GGA-PBEsol gives Al4As3Sb in Pmm2 a conventional cell volume of 195.2 Å³ and a number of atoms in the cell of 8.
r²SCAN gives AlCo$_2$La in R$\bar{3}$m, No. 166 a unit cell volume (hexagonal axes) of 238.4 Å³, a number of atoms in the cell of 12 and a volume per atom of 19.87 Å³.
r²SCAN predicts that AgF$_6$Fr in R$\bar{3}$m, No. 166 has a unit cell volume (hexagonal axes, Z = 3) of 455.3 Å³.
r²SCAN predicts that LuNi2SiH in Cmcm has a unit cell volume of 239.6 Å³ and a number of formula units Z of 4.
r²SCAN gives Cd$_4$Mo in Im$\bar{3}$m, No. 229 a unit cell volume of 274.8 Å³, a number of atoms in the cell of 10 and a volume per atom of 27.48 Å³.
PET-OMat-S (machine-learned potential) predicts that Al$_2$Mn$_3$Sn in Cmmm, No. 65 has a volume of the unit cell of 173.5 Å³, a number of formula units Z of 2 and a volume per atom of 14.46 Å³.
LDA predicts that GeSb2S2Te2 in R3m has a cell volume (hexagonal axes, 21 atoms) of 531.5 Å³.
r²SCAN gives L10 GaTi in P4/mmm, No. 123 a unit cell volume (2 atoms) of 30.86 Å³.
GGA-PBEsol gives TiW in Cmmm, No. 65 a unit cell volume (Z = 2) of 62.57 Å³ and a volume per atom of 15.64 Å³.
MACE-MPA-0 (machine-learned potential) gives Hf$_3$MoN$_6$WZr in R3, No. 146 a cell volume (hexagonal axes) of 415.5 Å³ and a number of formula units Z of 3.
LDA predicts that SbSeO in I4/mmm has a volume of the conventional unit cell (Z = 4) of 226.9 Å³.
LDA gives Al$_2$Bi$_5$Ga$_3$ in I$\bar{4}$m2, No. 119 a conventional cell volume of 613.6 Å³ and a number of formula units Z of 2.
r²SCAN+rVV10 predicts that PtInGe in F-43m has a unit cell volume of 238.8 Å³, a number of formula units Z of 4 and a volume per atom of 19.90 Å³.
r²SCAN predicts that α-O$_7$Si$_2$Y$_2$ in P$\bar{1}$, No. 2 has a cell volume V (44 atoms) of 525.7 Å³.
GGA-PBE predicts that AlMo$_6$Ti in Pm$\bar{3}$, No. 200 has a unit cell volume (8 atoms) of 125.3 Å³.
MACE-MPA-0 (machine-learned potential) predicts that NbO$_4$Ru in Cmmm, No. 65 has a unit-cell volume of 140.0 Å³, a number of formula units Z of 2 and a volume per atom of 11.66 Å³.
r²SCAN predicts that AuBiO$_2$ in P2$_1$/m, No. 11 has a conventional cell volume (Z = 2) of 140.2 Å³.
LDA predicts that SiTa$_2$ in I4/mcm, No. 140 has a volume of the unit cell (Z = 4) of 186.2 Å³ and a volume per atom of 15.51 Å³.
GFN1-xTB (tight binding) predicts that wurtzite SiGe in P63mc has a unit cell volume of 92.63 Å³, a number of formula units Z of 2 and a volume per atom of 23.16 Å³.
LDA predicts that Ga$_3$InSb$_4$ in P$\bar{4}$3m, No. 215 has a unit-cell volume of 231.8 Å³, a number of formula units Z of 1 and a volume per atom of 28.98 Å³.
MACE-MPA-0 (machine-learned potential) predicts that BaSrGe2N4 in I-4 has a conventional cell volume of 245.8 Å³, a number of atoms in the cell of 16 and a volume per atom of 15.36 Å³.
r²SCANh gives TiZn16Sn8Si7P32 in P-4 a cell volume (Z = 1) of 1330 Å³.
r²SCAN+SOC predicts that MgZr2Sn in I4/mmm has a volume of the conventional unit cell of 173.3 Å³ and a number of atoms in the cell of 8.
r²SCAN+U gives MgO$_{18}$Sr$_6$W$_4$ in P1, No. 1 a unit cell volume of 419.0 Å³ and a number of atoms in the cell of 29.
GGA-PBEsol predicts that Cu$_2$HgSe$_4$Si in I$\bar{4}$2m, No. 121 has a unit-cell volume of 352.7 Å³ and a number of formula units Z of 2.
r²SCAN gives MgNiPt$_2$ in P4/mmm, No. 123 a volume of the unit cell (4 atoms) of 56.20 Å³ and a volume per atom of 14.05 Å³.
PET-OMat-S (machine-learned potential) predicts that Mg$_3$Rh$_2$RuSn$_3$ in P$\bar{6}$2m, No. 189 has a unit cell volume of 165.1 Å³, a number of formula units Z of 1 and a volume per atom of 18.35 Å³.
SevenNet-0 (machine-learned potential) gives O$_3$V$_2$ in Pnma, No. 62 a cell volume of 197.5 Å³, a number of atoms in the cell of 20 and a volume per atom of 9.877 Å³.
HSE predicts that Cs4GeO4 in C2/c has a unit cell volume (36 atoms) of 887.8 Å³.
MACE-MPA-0 (machine-learned potential) predicts that Mo$_6$PbRh in Pm$\bar{3}$, No. 200 has a unit cell volume (8 atoms) of 130.0 Å³ and a volume per atom of 16.25 Å³.
HSE predicts that Ga$_2$LaPdSi in I4mm, No. 107 has a cell volume V (10 atoms) of 194.0 Å³.
LDA predicts that AsBiLi$_6$ in P4/mmm, No. 123 has a cell volume (Z = 1) of 125.6 Å³.